Computed values

Po1 Se4 Te1 (P2/m) was studied in HISS+SOC (remark: doubtful: it includes the strain energy of another functional's geometry), where its enthalpy of mixing ΔH_mix from the R-3m end members TeSe2 and PoSe2 equals 2.387 meV/atom.